Simulation summary

Q: What does HSE06 give for Ta2W2Ru (C2/m)?
A: The cell volume (10 atoms) is 161.0 Å³ and the volume per atom is 16.10 Å³.